First-principles data

According to LAK, tetragonal Ca-Pd-Ag-Pb compound CaPdAgPb2 (space group I-4m2) has a unit cell volume (10 atoms) of 277.6 Å³.

At the DFT (PBEsol) level, tetragonal Ta-Pt compound TaPt (space group P4/nmm) shows a unit cell volume (4 atoms) of 65.73 Å³.

At the DFT (PBE) level, beta-BeI2 (remark: it relaxed far from the starting structure) shows a unit cell volume (Z = 32) of 3720 Å³ and a volume per atom of 38.75 Å³.

At the PET-MAD-S 1.6 (machine-learned potential) level, trigonal radium cadmium antimonide (RaCd2Sb2) (space group P-3m1) shows a unit cell volume (5 atoms) of 171.0 Å³.

According to rVV10, monoclinic Hf3S4Se2 (space group Cm) has a unit cell volume of 428.4 Å³ and a number of atoms in the cell of 18.

At the HSE06 hybrid DFT level, Ge3Si2 (space group R-3m) shows a unit cell volume (hexagonal axes) of 651.3 Å³ and a number of formula units Z of 6.

At the PET-MAD-S 1.6 (machine-learned potential) level, Nb3W3Co6Ag (space group Cm) shows a unit cell volume (Z = 2) of 352.1 Å³ and a volume per atom of 13.54 Å³.

At the HSE06+D3 level, P2Se3S (space group Cm) shows a unit cell volume of 561.7 Å³ and a number of formula units Z of 4.

According to AM05, orthorhombic Fe-Ni compound FeNi2 (space group Cmmm) has a unit cell volume (Z = 4) of 127.4 Å³.

At the DFT (PBE) level, Al2TaSbO8 (space group P2) shows a unit cell volume of 124.9 Å³ and a number of formula units Z of 1.

According to HSE06 hybrid DFT, hexagonal Nb-Fe-Ir compound NbFeIr6 (space group P-6m2) (remark: not the ground state) has a unit cell volume (Z = 1) of 114.1 Å³.

At the r2SCAN meta-GGA level, tetragonal magnesium zinc oxide (MgZnO2) (space group I41/amd) shows a unit cell volume of 152.2 Å³, a number of formula units Z of 4 and a volume per atom of 9.515 Å³.

According to DFT (PBEsol), trigonal barium aluminum zirconium oxide (BaAl2Zr2O8) (space group P-3) has a unit cell volume (Z = 1) of 228.3 Å³.

According to DFT (PBEsol), monoclinic Nb-Al compound NbAl (space group C2/m) has a unit cell volume (4 atoms) of 65.58 Å³ and a volume per atom of 16.39 Å³.

According to r2SCAN+U, Sr2NiIrO6 (space group P1) has a unit cell volume of 121.7 Å³, a number of atoms in the cell of 10 and a volume per atom of 12.17 Å³.

At the r2SCAN+U level, monoclinic FeO10P2Ti2 (space group P21/c) shows a unit cell volume (30 atoms) of 350.1 Å³.

According to DFT-LDA, rhombohedral Ba-Ir-Ni-Au compound BaIrNiAu (space group R3m) has a unit cell volume (hexagonal axes) of 262.6 Å³ and a number of formula units Z of 3.

According to r2SCAN+rVV10, cubic Cu-Pd-Ga compound Cu2PdGa (space group F-43m) has a unit cell volume (16 atoms) of 206.1 Å³ and a volume per atom of 12.88 Å³.

According to DFT (PBE), tetragonal Co-Rh compound CoRh (space group P4/mmm) has a unit cell volume (Z = 3) of 75.47 Å³ and a volume per atom of 12.58 Å³.

At the PET-OMat-S+D3(BJ) (machine-learned potential) level, CuPt-ordered Ga0.5Al0.5As shows a unit cell volume (hexagonal axes, 12 atoms) of 274.3 Å³.

According to DFT-LDA, WPt2S2Se4 (space group P3m1) (remark: doubtful: it relaxed to a cell whose proportions differ from the given one's by over 8%) has a unit cell volume (9 atoms) of 170.5 Å³.

According to r2SCAN+rVV10, tetragonal potassium calcium arsenide (KCaAs) (space group P4/nmm) has a unit cell volume of 196.6 Å³ and a number of formula units Z of 2.

At the MACE-MPA-0 (machine-learned potential) level, tetragonal Se2TeZn3 (space group I-4m2) shows a unit cell volume of 308.8 Å³, a number of formula units Z of 2 and a volume per atom of 25.74 Å³.

According to DFT (PBE), orthorhombic iron copper germanide (Fe2CuGe2) (space group Pmma) has a unit cell volume (10 atoms) of 133.8 Å³.

According to PBE+D3(BJ), orthorhombic B7N8Sc (space group Imm2) has a unit cell volume (32 atoms) of 304.0 Å³.

According to PET-OMat-S (machine-learned potential), tetragonal Cu2GaSbSe4 (space group I-42m) has a unit cell volume (16 atoms) of 399.0 Å³ and a volume per atom of 24.93 Å³.

According to HSE06 hybrid DFT, monoclinic ordered La2Sc2Se0.5S0.5 (space group C2/m) has a unit cell volume (20 atoms) of 566.9 Å³.

According to r2SCAN+D4, tetragonal ordered GaSb0.5P0.5 (space group P-4m2) has a unit cell volume of 96.04 Å³ and a number of atoms in the cell of 4.

At the MACE-MPA-0 (machine-learned potential) level, tetragonal copper nitroprusside (C5CuFeN6O) shows a unit cell volume (Z = 2) of 557.2 Å³.

According to r2SCAN+U+rVV10, monoclinic manganese tin iodide (MnSnI4) (space group C2/m) has a unit cell volume (Z = 2) of 451.1 Å³ and a volume per atom of 37.59 Å³.

According to DFT (PBEsol), CaPd5AlGa (space group Cmmm) has a unit cell volume of 494.8 Å³ and a number of atoms in the cell of 32.

At the MACE-MPA-0 (machine-learned potential) level, alpha-AlLiO2 shows a unit cell volume (hexagonal axes, 12 atoms) of 99.85 Å³ and a volume per atom of 8.321 Å³.